Compound, Symmetry, System, Functional, Calculated smallest direct gap [eV]
Mg6TiO8, Fm-3m, +0.75% uniaxial strain along [001], LDA+U, 4.255